| Formula | Space group | Functional | Remark | Result |
|---|---|---|---|---|
| silver cyanide | P6mm | rVV10 | doubtful: it relaxed to a cell whose proportions differ from the given one's by over 8% | unit cell volume (3 atoms) 52.57 Å³ |
| alpha-quartz SiO2 | P3221 | PET-MAD-S 1.6+D3(BJ) (machine-learned potential) | - | cell volume V 111.2 Å³; number of formula units Z 3 |
| NbReS3Se | P3m1 | HSE06+D3(BJ) | - | cell volume 104.8 Å³; number of atoms in the cell 6; volume per atom 17.47 Å³ |
| tristrontium aluminate | I4/mmm | optPBE-vdW | - | conventional cell volume 292.5 Å³; number of formula units Z 2; volume per atom 13.29 Å³ |
| Co2Ni4Ga2C | P4/mmm | DFT-r2SCAN | - | cell volume V 95.49 Å³; number of formula units Z 1 |
| ordered Mo2Si0.25Ge0.75 | P422 | MACE-MPA-0 (machine-learned potential) | - | cell volume 177.9 Å³; number of atoms in the cell 12; volume per atom 14.82 Å³ |
| CuAg3Br4 | P-43m | GFN1-xTB (tight binding) | - | volume of the unit cell 237.1 Å³; number of formula units Z 1 |
| Ta2HfC3 | I4/mmm | DFT-r2SCAN | - | unit cell volume 138.0 Å³; number of atoms in the cell 12 |
| Y3Ni3Cd2N2 | R-3m | DFT-PBEsol | - | conventional cell volume (hexagonal axes) 968.1 Å³; number of atoms in the cell 60 |
| Cs3MnTe3 | P63/m | DFT-PBE | - | unit cell volume (14 atoms) 803.0 Å³ |
| L12-ordered Au3Cu | - | PET-MAD-S 1.6 (machine-learned potential) | - | unit cell volume (4 atoms) 65.03 Å³ |
| Mg3ZrRh4 | R-3m | DFT-r2SCAN | - | unit cell volume (hexagonal axes, Z = 3) 371.3 Å³ |
| MgTiIrAl | F-43m | DFT-r2SCAN | - | unit cell volume (16 atoms) 240.1 Å³ |
| CsLiHfF6 | P-31c | DFT-r2SCAN | - | unit cell volume 333.0 Å³; number of formula units Z 2; volume per atom 18.50 Å³ |
| SrAg2GaSn | Imm2 | BEEF-vdW | - | unit cell volume 250.5 Å³; number of formula units Z 2 |
| NiAsP | P213 | OFR2 | - | cell volume (Z = 4) 173.5 Å³ |